compound & space group & functional & result \\
\hline
FeCoNi & Imm2, No. 44 & LDA & volume of the conventional unit cell 61.39 Å³; number of atoms in the cell 6; volume per atom 10.23 Å³ \\
Li2MgTiO4 & C2/m, No. 12 & r2SCAN+U & volume of the conventional unit cell 144.6 Å³; number of formula units Z 2 \\
W3Ir5 & Amm2, No. 38 & optB86b-vdW & volume of the conventional unit cell (Z = 2) 235.9 Å³; volume per atom 14.75 Å³ \\
Lu2AsPO8 & I-4m2, No. 119 & PET-OMAD-S (machine-learned potential) & volume of the conventional unit cell (Z = 2) 294.3 Å³; volume per atom 12.26 Å³ \\
Sr2HfSnO6 & P4/m, No. 83 & SevenNet-0 (machine-learned potential) & volume of the conventional unit cell (Z = 1) 138.9 Å³ \\
Zn3FeSe4 & P-4m2, No. 115 & r2SCAN & volume of the conventional unit cell (Z = 1) 181.6 Å³ \\
MgZn3Se2Te2 & Cmm2, No. 35 & PBEsol & volume of the conventional unit cell 418.8 Å³; number of formula units Z 2 \\
CaTe & Pm-3m, No. 221 & r2SCAN & volume of the conventional unit cell (Z = 1) 60.14 Å³ \\
Fe5IrCo8 & Amm2, No. 38 & r2SCAN & volume of the conventional unit cell (Z = 2) 322.0 Å³ \\
Re3TcC2 & Pmn21, No. 31 & PBEsol & volume of the conventional unit cell (Z = 2) 135.8 Å³ \\
LaScAl2O6 & P4/mmm & CHGNet 0.3.0 (machine-learned potential) & volume of the conventional unit cell 103.5 Å³; number of atoms in the cell 10 \\
Ag7AuAl2Sb & Cm & HSE12s & volume of the conventional unit cell (22 atoms) 395.7 Å³; volume per atom 17.99 Å³ \\
NOBr & P21/c, No. 14 & optB86b-vdW & volume of the conventional unit cell (Z = 4) 242.8 Å³ \\
MgCdB4 & Cm, No. 8 & PBEsol & volume of the conventional unit cell 485.6 Å³; number of formula units Z 8 \\
H3SI & R3m & r2SCAN & volume of the conventional unit cell (hexagonal axes, Z = 3) 281.4 Å³ \\
Ag3Pd3Sn2 & R3m, No. 160 & r2SCAN & volume of the conventional unit cell (hexagonal axes, 24 atoms) 413.7 Å³ \\
ScMg2Ir & Cmcm, No. 63 & r2SCAN & volume of the conventional unit cell 313.1 Å³; number of atoms in the cell 16 \\
AuBe5-type ZrNi5 & - & vdW-DF3-opt2 & volume of the conventional unit cell (Z = 4) 294.5 Å³; volume per atom 12.27 Å³ \\
zircon-type ScAsO4 & I41/amd & PBE & volume of the conventional unit cell (24 atoms) 285.8 Å³ \\
V5NiRh2 & P-4m2 & r2SCAN & volume of the conventional unit cell 104.6 Å³; number of atoms in the cell 8 \\
K2TlTiCl6 & P-1, No. 2 & r2SCAN+U+rVV10 & volume of the conventional unit cell (10 atoms) 289.4 Å³ \\
K2TiSi3O9 & P63/m, No. 176 & r2SCAN+rVV10 & volume of the conventional unit cell 390.6 Å³; number of atoms in the cell 30; volume per atom 13.02 Å³ \\
defect chalcopyrite ZnGa2Se4 & - & BEEF-vdW & volume of the conventional unit cell 356.9 Å³; number of atoms in the cell 14 \\
Gd6TaO12 & R-3, No. 148 & r2SCAN & volume of the conventional unit cell (hexagonal axes) 802.3 Å³; number of formula units Z 3 \\